Simulation summary

orthorhombic AlCuIr₂Zn₂Zr₃ (Amm2) was studied in DFT-r2SCAN, where its Zr 4d partial density of states at the Fermi level per eV per Zr atom equals 0.77, its Ir 5d partial density of states at the Fermi level per eV per Ir atom equals 0.43, its Cu 3d partial density of states at the Fermi level per eV per Cu atom equals 0.077, its Zn 3d partial density of states at the Fermi level per eV per Zn atom equals 0.011 and its Al 3p partial density of states at the Fermi level per eV per Al atom equals 0.54.